Calculated properties

PET-OMat-S (machine-learned potential) predicts that Fe3CuSi4 in R3 has a cell volume (hexagonal axes, Z = 3) of 268.9 Å³ and a volume per atom of 11.21 Å³.
SevenNet-0 (machine-learned potential) predicts that Sc2HfTe4 in No. 65 has a unit cell volume of 391.8 Å³ and a number of formula units Z of 2.
LAK predicts that HfZr2NbSi4 in No. 25 has a conventional cell volume of 143.7 Å³ and a number of atoms in the cell of 8.
AM05 predicts that Sr2P2O7 in C2/m has a unit cell volume of 323.0 Å³ and a number of atoms in the cell of 22.
r2SCAN+D3(BJ) predicts that AlBAs2 in R3m has a unit-cell volume (hexagonal axes, 24 atoms) of 431.4 Å³ and a volume per atom of 17.98 Å³.
DFT-PBEsol predicts that antiperovskite Sc3AlC in Pm-3m has a conventional cell volume of 89.39 Å³ and a number of atoms in the cell of 5.
DFT-HSE06 predicts that Tl2ZnSnSe4 in No. 121 has a unit cell volume (16 atoms) of 449.0 Å³.
DFT-PBEsol gives RhCo2 in P4/nmm a volume of the conventional unit cell of 69.35 Å³ and a number of formula units Z of 2.
DFT-r2SCAN predicts that Cs2PdF6 in Fm-3m has a cell volume V (Z = 4) of 725.5 Å³.
AM05 gives grossite CA2 a cell volume V of 601.0 Å³, a number of formula units Z of 4 and a volume per atom of 12.52 Å³.
r2SCAN+rVV10 gives HfZrSe4 in No. 166 a unit-cell volume (hexagonal axes) of 394.7 Å³ and a number of formula units Z of 3.
DFT-r2SCAN gives AlSi4C4N in Pmc21 a cell volume (Z = 4) of 414.4 Å³.
DFT-PBE predicts that In3GaP2As2 in No. 115 has a volume of the unit cell of 212.5 Å³ and a number of atoms in the cell of 8.
r2SCAN+SOC gives Mg4PtCu in I422 a unit-cell volume of 217.4 Å³ and a number of atoms in the cell of 12.
DFT-r2SCAN predicts that Mn2Nb8O7 in No. 139 has a unit cell volume (34 atoms) of 420.2 Å³.
DFT-r2SCAN gives CaNiAsH2 in P-6m2 a unit cell volume of 61.90 Å³ and a number of atoms in the cell of 5.
AM05 gives Rb3NiH6 in No. 225 a unit cell volume of 656.0 Å³ and a number of formula units Z of 4.
PET-OMAD-S (machine-learned potential) gives ZrNb2N3 in No. 164 a cell volume V (Z = 1) of 65.30 Å³.
r2SCAN+U predicts that GaV3O9 in No. 12 has a unit cell volume of 615.7 Å³ and a number of atoms in the cell of 52.
BEEF-vdW predicts that ZrPd2 in No. 70 has a unit cell volume of 423.3 Å³ and a number of formula units Z of 8.
PBEsol, at 300 K with vibrations, on the crystal relaxed again in that gives cubic cadmium sulphide in No. 216 a unit cell volume (8 atoms) of 198.6 Å³ and a volume per atom of 24.83 Å³.
DFT-PBEsol predicts that YbIn in Pm-3m has a unit cell volume (Z = 1) of 51.80 Å³.
DFT-r2SCAN predicts that CaIn3 in No. 221 has a unit-cell volume (Z = 1) of 102.6 Å³.
DFT-HSE06 gives SbTaO4 in Pnc2 a cell volume V (Z = 2) of 162.3 Å³ and a volume per atom of 13.53 Å³.
DFT-r2SCAN gives CoNi8Ir2 in No. 12 a unit-cell volume of 249.9 Å³ and a number of formula units Z of 2.
PBEsol+D3(BJ) predicts that GaIn2As3 in No. 156 has a conventional cell volume (12 atoms) of 307.9 Å³ and a volume per atom of 25.66 Å³.
DFT-r2SCAN predicts that In2SnTe in No. 122 has a conventional cell volume (Z = 4) of 584.8 Å³ and a volume per atom of 36.55 Å³.
MACE-MPA-0 (machine-learned potential) predicts that BaCaLuAsO6 in No. 216 has a cell volume (Z = 4) of 525.6 Å³.
r2SCAN+SOC predicts that LaTlSTe in No. 160 has a conventional cell volume (hexagonal axes, 12 atoms) of 404.8 Å³ and a volume per atom of 33.73 Å³.
DFT-PBEsol gives Mg32Rh31PbSi32 in No. 8 a unit cell volume of 2947 Å³ and a number of formula units Z of 2.
DFT (LDA) gives B1 cadmium telluride a volume of the unit cell (8 atoms) of 213.0 Å³.
DFT-r2SCAN predicts that PdPtAg2 in No. 166 has a unit-cell volume (hexagonal axes, 12 atoms) of 192.5 Å³.